Formula & Space group & Case & Theory & Volume [Å³ per atom] \\
\hline
Y2MgS3 & P-3m1 & - & r²SCAN & 20.1 \\
AgGeBr3 & P1 & - & r²SCAN+rVV10 & 28.1 \\
Ca2ScVO6 & P4/mmm & - & r²SCAN & 11.9 \\
MgAg2 & P-3m1 & spin polarisation off & r²SCAN & 18.0 \\
RbLiWO4 & I-4 & - & AM05 & 19.0 \\
Sr3Ag2Mg2P4 & P-3m1 & +2% biaxial strain in the (10-10) plane & CAM-B3LYP & 24.3 \\
Ga4N3As & Cm & - & PET-OMat-S (machine-learned potential) & 14.4 \\
VMo2 & Cmcm & - & r²SCAN+D3(BJ) & 14.6 \\
Ba8AsN4 & C2/m & - & r²SCAN+rVV10 & 32.9 \\
Na4HClBr2 & P2/m & - & SevenNet-0 (machine-learned potential) & 23.5 \\
Cu3BSe4 & I-42m & - & r²SCAN & 18.5 \\
V4MoIr5 & P4/mmm & - & GGA-PBEsol & 13.7 \\